Calculated properties

Compound  Space group  Theory  Result
orthorhombic Y$_{6}$CoIn$_{2}$  Imm2, #44  r²SCAN  ⟨V$_{Bader}$⟩(Y) 21.1 Å3; ⟨V$_{Bader}$⟩(Co) 36.2 Å3; ⟨V$_{Bader}$⟩(In) 42.7 Å3
monoclinic Cu$_{2}$Au$_{7}$Ga$_{2}$  C2/m, #12  r²SCAN  ⟨V$_{Bader}$⟩(Cu) 11.8 Å3; ⟨V$_{Bader}$⟩(Au) 19.2 Å3; ⟨V$_{Bader}$⟩(Ga) 13.1 Å3
orthorhombic Na$_{2}$PbInBr$_{5}$  Cmc2$_{1}$, #36  r²SCAN+rVV10  ⟨V$_{Bader}$⟩(Na) 10.2 Å3; ⟨V$_{Bader}$⟩(Pb) 24.7 Å3; ⟨V$_{Bader}$⟩(In) 36.5 Å3; ⟨V$_{Bader}$⟩(Br) 41.9 Å3
F₆K₂PuRb  P2₁/c, no. 14  r²SCAN+U  ⟨V$_{Bader}$⟩(Rb) 27.1 Å3; ⟨V$_{Bader}$⟩(K) 20.4 Å3; ⟨V$_{Bader}$⟩(Pu) 19.5 Å3; ⟨V$_{Bader}$⟩(F) 18.8 Å3
tetragonal EuNi$_{2}$As$_{2}$  I4/mmm, #139  r²SCAN  ⟨V$_{Bader}$⟩(Eu) 18.4 Å3; ⟨V$_{Bader}$⟩(Ni) 12.9 Å3; ⟨V$_{Bader}$⟩(As) 19.9 Å3
hexagonal Ag$_{2}$Nb$_{2}$(P$_{2}$O$_{7}$)$_{3}$  P6$_{3}$/m, #176  r²SCAN  ⟨V$_{Bader}$⟩(Ag) 19.4 Å3; ⟨V$_{Bader}$⟩(Nb) 8.9 Å3; ⟨V$_{Bader}$⟩(P) 2.9 Å3; ⟨V$_{Bader}$⟩(O) 16.5 Å3
La2Rh3AlSi4  P-4m2  r²SCAN  ⟨V$_{Bader}$⟩(La) 20.2 Å3; ⟨V$_{Bader}$⟩(Rh) 20.9 Å3; ⟨V$_{Bader}$⟩(Al) 8.2 Å3; ⟨V$_{Bader}$⟩(Si) 17.1 Å3
hexagonal Pd$_{5}$AuAl$_{3}$  P6$_{3}$/mcm, #193  r²SCAN  ⟨V$_{Bader}$⟩(Pd) 18.8 Å3; ⟨V$_{Bader}$⟩(Au) 18.4 Å3; ⟨V$_{Bader}$⟩(Al) 6.9 Å3
orthorhombic Ba$_{6}$Mn$_{5}$OS$_{15}$  C222$_{1}$, #20  r²SCAN  ⟨V$_{Bader}$⟩(Ba) 25.8 Å3; ⟨V$_{Bader}$⟩(Mn) 8.9 Å3; ⟨V$_{Bader}$⟩(O) 14.1 Å3; ⟨V$_{Bader}$⟩(S) 26.3 Å3
Hf6Rh5Zn  Immm  r²SCAN  ⟨V$_{Bader}$⟩(Hf) 13.7 Å3; ⟨V$_{Bader}$⟩(Rh) 22.0 Å3; ⟨V$_{Bader}$⟩(Zn) 16.6 Å3
CoO₄Re  Cmmm, no. 65  r²SCAN+U  ⟨V$_{Bader}$⟩(Co) 8.7 Å3; ⟨V$_{Bader}$⟩(Re) 9.7 Å3; ⟨V$_{Bader}$⟩(O) 11.6 Å3
Sc4SnN3  P63/mmc  r²SCAN  ⟨V$_{Bader}$⟩(Sc) 9.7 Å3; ⟨V$_{Bader}$⟩(Sn) 30.0 Å3; ⟨V$_{Bader}$⟩(N) 14.6 Å3
orthorhombic CaLa$_{2}$Fe$_{3}$O$_{9}$  Pnma, #62  r²SCAN+U  ⟨V$_{Bader}$⟩(Ca) 11.8 Å3; ⟨V$_{Bader}$⟩(La) 17.1 Å3; ⟨V$_{Bader}$⟩(Fe) 7.1 Å3; ⟨V$_{Bader}$⟩(O) 12.1 Å3
triclinic AgVP$_{2}$Se$_{6}$  P1, #1  r²SCAN+rVV10  ⟨V$_{Bader}$⟩(Ag) 19.4 Å3; ⟨V$_{Bader}$⟩(V) 11.0 Å3; ⟨V$_{Bader}$⟩(P) 14.7 Å3; ⟨V$_{Bader}$⟩(Se) 29.1 Å3
monoclinic LiCu$_{2}$MnCl$_{6}$  C2/c, #15  r²SCAN+U  ⟨V$_{Bader}$⟩(Li) 3.7 Å3; ⟨V$_{Bader}$⟩(Cu) 13.8 Å3; ⟨V$_{Bader}$⟩(Mn) 11.4 Å3; ⟨V$_{Bader}$⟩(Cl) 28.0 Å3
orthorhombic TiPt$_{2}$Al$_{2}$  Pmmn, #59  r²SCAN  ⟨V$_{Bader}$⟩(Ti) 9.8 Å3; ⟨V$_{Bader}$⟩(Pt) 29.6 Å3; ⟨V$_{Bader}$⟩(Al) 7.0 Å3
Sr2CaAgN  P4/mmm  r²SCAN+rVV10  ⟨V$_{Bader}$⟩(Sr) 21.5 Å3; ⟨V$_{Bader}$⟩(Ca) 16.5 Å3; ⟨V$_{Bader}$⟩(Ag) 50.6 Å3; ⟨V$_{Bader}$⟩(N) 21.4 Å3
monoclinic Fe(AsF$_{3}$)$_{2}$(AsF$_{6}$)$_{2}$  P2$_{1}$/c, #14  r²SCAN+U+rVV10  ⟨V$_{Bader}$⟩(Fe) 9.4 Å3; ⟨V$_{Bader}$⟩(As) 11.2 Å3; ⟨V$_{Bader}$⟩(F) 14.4 Å3
hexagonal TbRhSn  P$\bar{6}$2m, #189  r²SCAN  ⟨V$_{Bader}$⟩(Tb) 16.8 Å3; ⟨V$_{Bader}$⟩(Rh) 23.1 Å3; ⟨V$_{Bader}$⟩(Sn) 23.0 Å3
monoclinic La$_{4}$Cu$_{2}$Ag$_{5}$  P2/m, #10  r²SCAN  ⟨V$_{Bader}$⟩(La) 24.0 Å3; ⟨V$_{Bader}$⟩(Cu) 19.9 Å3; ⟨V$_{Bader}$⟩(Ag) 27.1 Å3
rhombohedral VSe$_{2}$  R$\bar{3}$m, #166  r²SCAN+rVV10  ⟨V$_{Bader}$⟩(V) 9.7 Å3; ⟨V$_{Bader}$⟩(Se) 26.6 Å3
tetragonal NiAu$_{5}$Zn$_{4}$  P4/mmm, #123  r²SCAN  ⟨V$_{Bader}$⟩(Ni) 10.9 Å3; ⟨V$_{Bader}$⟩(Au) 19.4 Å3; ⟨V$_{Bader}$⟩(Zn) 11.2 Å3
C10H5ClO3  P-1  r²SCAN+rVV10  ⟨V$_{Bader}$⟩(C) 9.1 Å3; ⟨V$_{Bader}$⟩(H) 5.7 Å3; ⟨V$_{Bader}$⟩(O) 16.5 Å3; ⟨V$_{Bader}$⟩(Cl) 29.7 Å3
hexagonal ZnGa$_{4}$Sn  P6/mmm, #191  r²SCAN  ⟨V$_{Bader}$⟩(Zn) 16.0 Å3; ⟨V$_{Bader}$⟩(Ga) 18.9 Å3; ⟨V$_{Bader}$⟩(Sn) 26.4 Å3